Simulation summary

According to HSE06+D3, C38H52N2O2 (space group P-1) has a unit cell volume of 801.4 Å³, a number of atoms in the cell of 94 and a volume per atom of 8.525 Å³.

According to vdW-DF2, the titanium zirconium oxide TiZrO₄ (space group No. 119) has a unit cell volume of 165.0 Å³ and a number of formula units Z of 2.

At the PBEsol level, intermetallic LiPdGa₂ (space group No. 225) shows a volume of the conventional unit cell of 225.3 Å³ and a number of formula units Z of 4.

At the r2SCAN+rVV10 level, CdHgSTe (space group No. 24) shows a volume of the conventional unit cell of 474.2 Å³ and a number of atoms in the cell of 16.

According to r2SCAN-L, MgSiAs2 (space group Pna21) has a conventional cell volume of 375.0 Å³, a number of atoms in the cell of 16 and a volume per atom of 23.44 Å³.

At the PBEsol level, fcc Pb shows a volume of the conventional unit cell of 120.1 Å³ and a number of atoms in the cell of 4.

According to PBEsol, TlSeS (space group P21/c) has a conventional cell volume of 341.2 Å³, a number of atoms in the cell of 12 and a volume per atom of 28.44 Å³.

According to r²SCAN, the calcium hafnium arsenide CaHfAs₂ (space group No. 166) has a volume of the unit cell (hexagonal axes) of 273.0 Å³ and a number of atoms in the cell of 12.

According to MACE-MPA-0+D3(BJ) (machine-learned potential), Bi₂O₄Sr₃Te₂ (space group No. 166) has a conventional cell volume (hexagonal axes, Z = 3) of 703.1 Å³.

According to r²SCAN, Pd5In2Al (space group Pbam) has a unit cell volume (Z = 2) of 254.7 Å³.

At the HSE06 level, intermetallic NiCuZnAl (space group No. 216) shows a volume of the conventional unit cell of 198.2 Å³, a number of formula units Z of 4 and a volume per atom of 12.39 Å³.

According to r²SCAN, the cobalt osmium phosphide CoOs₂P₆ (space group No. 2) has a cell volume of 256.3 Å³ and a number of formula units Z of 2.

According to optB86b-vdW, FI₂InSr (space group No. 129) has a conventional cell volume of 302.7 Å³, a number of atoms in the cell of 10 and a volume per atom of 30.27 Å³.

At the PBEsol level, Ga₄In₃P₃Sb₄ (space group No. 160) shows a unit cell volume (hexagonal axes, Z = 3) of 1144 Å³.

According to r²SCAN, GeS₂Sn₄Te₃ (space group No. 139) has a volume of the conventional unit cell of 564.6 Å³ and a number of formula units Z of 2.

According to SG4, the lanthanum copper telluride LaCuTe (space group No. 187) has a volume of the conventional unit cell of 70.13 Å³, a number of formula units Z of 1 and a volume per atom of 23.38 Å³.

At the r²SCAN level, intermetallic Sc₂NiAl (space group No. 225) shows a unit cell volume (Z = 4) of 283.4 Å³.

According to r²SCAN, the titanium copper zinc nitride Ti₄CuZnN₂ (space group No. 187) has a volume of the unit cell (8 atoms) of 101.6 Å³.

At the r²SCAN level, Al₂Li₂SSe₃ (space group No. 5) shows a unit cell volume of 355.6 Å³, a number of formula units Z of 2 and a volume per atom of 22.23 Å³.

At the PBEsol+D3(BJ) level, intermetallic AuAgGa₂ (space group No. 225) shows a volume of the conventional unit cell of 259.4 Å³ and a number of formula units Z of 4.

According to r²SCAN, the barium ruthenium oxide Ba₂RuO₆ (space group No. 12) has a volume of the conventional unit cell (Z = 16) of 2169 Å³.

At the r²SCAN level, La6Sn3O2 (space group Cmmm) shows a cell volume V (22 atoms) of 673.0 Å³.

At the r2SCAN0 level, the mercury fluoride HgF (space group No. 139) shows a unit cell volume of 146.9 Å³ and a number of atoms in the cell of 8.

At the PBEsol level, the indium gallium aluminum antimonide InGa₂AlSb₄ (space group No. 38) shows a volume of the unit cell of 482.6 Å³ and a number of formula units Z of 2.

According to r²SCAN, CHo₉O₄Sb₅ (space group No. 85) has a volume of the unit cell of 861.5 Å³, a number of formula units Z of 2 and a volume per atom of 22.67 Å³.

According to r2SCAN+U, the cesium manganese chloride CsMnCl₃ (space group No. 166) has a unit cell volume (hexagonal axes, Z = 9) of 1282 Å³ and a volume per atom of 28.48 Å³.

According to r²SCAN, intermetallic Mg₂CdIn₅ (space group No. 55) has a volume of the unit cell of 378.4 Å³, a number of formula units Z of 2 and a volume per atom of 23.65 Å³.

According to HSE06, the gadolinium gallium carbide Gd₃GaC (space group No. 221) has a unit cell volume of 119.7 Å³ and a number of atoms in the cell of 5.

According to bond-order (force field), the cadmium zinc telluride Cd₂ZnTe₃ (space group No. 44) has a volume of the conventional unit cell (Z = 2) of 380.0 Å³.

According to PET-OMat-S+D3(BJ) (machine-learned potential), C₄Cl₆Ge₂O₄Ru (space group No. 14) has a unit cell volume (34 atoms) of 751.6 Å³.

According to PBE+D3(BJ), Zr2S3Se (space group R3m) has a unit cell volume (hexagonal axes, 18 atoms) of 401.2 Å³.

At the r2SCAN+rVV10 level, Ga₂Na₂S₆Si (space group No. 43) shows a unit cell volume (Z = 8) of 1974 Å³ and a volume per atom of 22.43 Å³.